Computed values

LuGa2N3 (Imm2) was studied in DFT-HSE06, where its calculated smallest direct gap equals 3.283 eV.